DFT results

compound; symmetry; case; functional; remark; result
La₃BiNSe; P2₁/m, no. 11; -; r2SCAN+rVV10; -; Fermi-level density of states g(E_F) in the presence of SOC 0.49 per eV per atom
C₁₂H₁₄N₂O₄Zn; P1̄, no. 2; -; r2SCAN+rVV10; -; "nearest-neighbour bond length d(H–O) 1.01 Å; nearest-neighbour bond length d(H–C) 1.08 Å; nearest-neighbour bond length d(C–O) 1.24 Å; N–N nearest-neighbor distance 1.28 Å; nearest-neighbour bond length d(N–C) 1.35 Å; nearest-neighbour bond length d(Zn–O) 1.99 Å"
Ca4AsI5; C2/m; -; HSE06; -; calculated VBM–CBM gap 2.79 eV
BaAg₅Cd; I4̄m2, no. 119; -; r2SCAN; -; "reflectance at 450 nm 59 %; reflectance at 550 nm 74 %; reflectance at 633 nm 77 %; reflectance at 650 nm 77 %"
Ca₂ZrSnN₄; P2/m, no. 10; at 6 gigapascals; HSE06; -; frequency of the lowest Γ-point optical mode (negative values denote imaginary frequencies) 114.2 cm^-1
Tl₂UGeTe₄; P2/m, no. 10; -; HSE06; -; calculated minimum direct energy gap 1.34 eV
MoOCl4; P-1; -; r2SCAN+rVV10 shifted to the HSE06 gap; -; "RI (long-wavelength limit) 2.24; ion-clamped dielectric constant 5.03; index of refraction n for 589 nm light 2.58; Δn(λ → ∞) 0.386; birefringence at 589 nm 0.773; direct optical absorption onset E_onset at 1 μm⁻¹ 2.40 eV"
YSc₂O₄; Cmcm, no. 63; -; r2SCAN; -; "unscreened Drude plasma frequency ħω_p 2.85 eV; minimum unscreened ħω_p over polarizations 1.42 eV; ħω of the lowest plasmon 2.25 eV; onset of interband transitions 0.49 eV; width of the transparency window above the plasmon 3.54 eV; −Re(ε)/Im(ε) at a wavelength of 633 nm 0.28"
Li₃YCo₂Zr₂N₆; Cm, no. 8; -; r2SCAN; -; "shear modulus G 100 GPa; elastic modulus 245 GPa"
Pnma Ca2Ge(001) on R-3m Ba2PCl(01-12), fit 2; -; -; r2SCAN+rVV10 with HSE06 band edges; -; "ΔE_v (Ca₂Ge relative to Ba₂PCl) 2.07 eV; ΔE_c (Ca₂Ge relative to Ba₂PCl) 0.950 eV"
Bi₂O₂S; Pnnm, no. 58; -; PBEsol+D3; doubtful; hole conductivity effective mass (directional harmonic mean) 0.719 m₀
BAs₁₋ₓNₓ (x = 0.077); F4̄3m, no. 216; chemically disordered alloy; HSE06; -; calculated fundamental gap including spin–orbit effects 1.39 eV